Computed values

Calculations on LiFeAlH6 (P63) with r2SCAN meta-GGA yield a mean reaction energy for full H2 release of 0.49 eV per molecule and a theoretical weight loss on complete H2 release of 6.31 %.